r²SCAN gives gadolinium-155 Mössbauer spectra of Gd2WO6 in P2/c, no. 13 a ⟨δ⟩ relative to the SmPd3 source of 0.55 mm/s.